DFT results

Calculations on NiPO4 (nickel(III) phosphate) (space group I41md) with r2SCAN meta-GGA yield a unit cell volume (Z = 4) of 204.1 Å³.
With GGA-PBEsol, we obtain for Sc3Pt2Cu3 (space group P-62m) a unit cell volume (Z = 1) of 133.5 Å³.